monoclinic HfS4Sc2 [C2/m, #12]; r²SCAN+rVV10; unit cell volume (14 atoms) 271.0 Å³
orthorhombic AsNi4P2Sn [Pmn21, #31]; r2SCAN; volume of the conventional unit cell 221.9 Å³; number of formula units Z 2
H4CaMgO4 [C2/m]; SevenNet-l3i5+D3(BJ) (machine-learned potential); unit cell volume 186.1 Å³; number of formula units Z 2; volume per atom 9.305 Å³
monoclinic Ca7O16SnV8 [C2, #5]; HSE06; unit-cell volume 750.7 Å³; number of atoms in the cell 64; volume per atom 11.73 Å³
BaCuP [P63/mmc]; PET-OMAD-S (machine-learned potential); unit cell volume (Z = 2) 135.2 Å³
orthorhombic Cs5Fe3O6 [P212121, #19]; r²SCAN+U; unit cell volume 1294 Å³; number of formula units Z 4
NaSrScZrZn6 [R3m]; r²SCAN+rVV10; cell volume (hexagonal axes) 662.7 Å³; number of atoms in the cell 30
trigonal Re2STe7V2 [P3m1, #156]; r²SCAN+rVV10; unit cell volume 297.6 Å³; number of atoms in the cell 12